DFT results

| Formula | Symmetry | System | Method | Coefficient of the T-linear term in the electronic heat capacity [mJ/(mol K²)] |
|---|---|---|---|---|
| NiAs-type vanadium monosulfide (VS) | - | external pressure of 7.5 GPa | PBEsol+DMFT | 5.416 |
| tetragonal VRuNi₂ | P4/mmm | - | PBEsol+DMFT | 14.732 |
| tetragonal Co₈Ga | I4/mmm | (001) surface, 3.5 Å thick layer | PBEsol+DMFT | 399.51 |
| orthorhombic HfNb₂TiO₈ | Imm2 | - | PBEsol+DMFT | 50.62 |
| tetragonal MgNbGa₂ | P4/mmm | - | PBEsol+DMFT | 4.948 |
| Ti7In | Cmmm | at 3 GPa | PBEsol+DMFT | 33.064 |
| orthorhombic Fe₉ZnCd₂ | Cmmm | - | PBEsol+DMFT | 158.4 |
| monoclinic Hf₄FeCuP₂ | Pm | - | PBEsol+DMFT | 13.856 |
| TiV₂C₂ | - | (112̄0)-oriented film, ~7 Å thick, indexed on the ordered crystal's axes, outermost Ti replaced by Zr | PBEsol+DMFT | 11.445 |
| CrRh3 | I4/mmm | (100) surface, 3.7 Å film | PBEsol+DMFT | 20.752 |
| cubic FeIr₃ | Pm3̄m | +1.6% strain along [001], no Poisson relaxation | PBEsol+DMFT | 15.676 |
| tetragonal YFeGe | I4/mmm | (100) surface, 4.0 Å thick layer | PBEsol+DMFT | 27.231 |
| orthorhombic TaMoS₄ | Pmma | - | PBEsol+DMFT | 5.868 |
| monoclinic Fe₂Zr₂CSi₂ | C2/m | (100) surface, 4.0 Å thick layer | PBEsol+DMFT | 21.469 |
| orthorhombic TiIrRhPt | Pmmm | - | PBEsol+DMFT | 4.696 |
| orthorhombic CoPTe | Pmn2₁ | (100) surface, 3.6 Å thick layer | PBEsol+DMFT | 7.014 |